Simulation summary

When ZrVMo14 in Cmmm is calculated with r2SCAN, the cell volume is 505.3 Å³ and the number of atoms in the cell is 32.
We ran r2SCAN on cubic Os₄BaSb₁₂ in #204 and found that its cell volume (Z = 2) is 832.7 Å³ and its volume per atom is 24.49 Å³.
When Ta3WCo2 in Fmm2 is calculated with LDA, the cell volume (24 atoms) is 346.1 Å³ and the volume per atom is 14.42 Å³.
We ran r2SCAN+rVV10 on rhombohedral NbTe₂ in #160 and found that its cell volume (hexagonal axes, Z = 3) is 246.1 Å³ and its volume per atom is 27.34 Å³.
When rock-salt LaP is calculated with LDA, the cell volume (Z = 4) is 209.5 Å³.
When tetragonal Cu₂RhTi₂Ge₂Si₂ in #99 is calculated with r2SCAN, the cell volume (Z = 1) is 129.9 Å³.
When tetragonal Pd₂Ru₂SbAs in #115 is calculated with PET-OMAD-S (machine-learned potential), the cell volume is 101.3 Å³ and the number of atoms in the cell is 6.
When HfSb2 in I4/mmm is calculated with r2SCAN, the cell volume (6 atoms) is 136.5 Å³.
We ran HSE06 on rhombohedral PbAl₂BaO₆ in #148 and found that its cell volume (hexagonal axes) is 441.7 Å³ and its number of atoms in the cell is 30.
We ran r2SCAN on YOF in Pbca and found that its cell volume (Z = 8) is 330.7 Å³.
We ran PBEsol on orthorhombic RuW₃N₄ in #42 and found that its cell volume is 651.7 Å³ and its number of formula units Z is 8.
We ran GFN1-xTB (tight binding) on orthorhombic Al₂In₂P₃As in #42 and found that its cell volume is 758.1 Å³, its number of atoms in the cell is 32 and its volume per atom is 23.69 Å³.
We ran r2SCAN on monoclinic Fe₂CoNaKO₅ in #4 and found that its cell volume (20 atoms) is 276.0 Å³.
When rhombohedral In₇Cu₄Sb in #160 is calculated with PBE, the cell volume (hexagonal axes) is 797.1 Å³ and the number of formula units Z is 3.
When tetragonal TaHfScO₆ in #102 is calculated with r2SCAN+rVV10, the cell volume is 216.0 Å³ and the number of formula units Z is 2.
We ran HSE12s on BaSrNi4 in Immm and found that its cell volume is 247.1 Å³, its number of formula units Z is 2 and its volume per atom is 20.59 Å³.
When tetragonal Cu₂Nb in #139 is calculated with PET-OMat-S (machine-learned potential), the cell volume is 84.17 Å³ and the number of formula units Z is 2.
We ran PET-OMat-S (machine-learned potential) on orthorhombic IrCoMn₂Si₂ in #26 and found that its cell volume is 155.8 Å³ and its number of atoms in the cell is 12.
We ran r2SCAN on layered perovskite Ta₂SrK₂O₇ and found that its cell volume (Z = 2) is 344.7 Å³ and its volume per atom is 14.36 Å³.
When cubic PdMnRb₂F₆ in #225 is calculated with r2SCAN+U, the cell volume (40 atoms) is 630.0 Å³ and the volume per atom is 15.75 Å³.
When KAu5 in P6/mmm is calculated with PBE, the cell volume is 132.6 Å³ and the number of formula units Z is 1.
We ran r2SCAN on orthorhombic MgNaP in #36 and found that its cell volume (Z = 4) is 297.9 Å³.
When MgHf2Ni2 in P4/mbm is calculated with PBEsol, the cell volume is 163.8 Å³, the number of formula units Z is 2 and the volume per atom is 16.38 Å³.
We ran HSE06 on HfRh2Ga in I4/mmm and found that its cell volume is 122.4 Å³, its number of formula units Z is 2 and its volume per atom is 15.30 Å³.
When rhombohedral PuTlNa₂I₆ in #146 is calculated with r2SCAN+rVV10, the cell volume (hexagonal axes) is 1227 Å³ and the number of atoms in the cell is 30.
We ran PBEsol on orthorhombic CoZrSc₂ in #62 and found that its cell volume is 310.6 Å³ and its number of formula units Z is 4.
We ran PET-MAD-S 1.6 (machine-learned potential) on cubic YB₆ in #221 and found that its cell volume (7 atoms) is 67.35 Å³ and its volume per atom is 9.622 Å³.
We ran PET-OMat-S (machine-learned potential) on orthorhombic In₂Sc₃N₅ in #71 and found that its cell volume is 242.7 Å³ and its number of atoms in the cell is 20.
When SrPd3 in Pm-3m is calculated with r2SCAN, the cell volume (4 atoms) is 74.36 Å³.
We ran PBEsol on rhombohedral MoV₂NbSe₆ in #146 and found that its cell volume (hexagonal axes, Z = 3) is 565.5 Å³.
When tetragonal Sr₂H₂Te in #139 is calculated with optB86b-vdW, the cell volume (Z = 2) is 221.2 Å³.
We ran r2SCAN on TaRe in Pm-3m and found that its cell volume (Z = 1) is 32.45 Å³.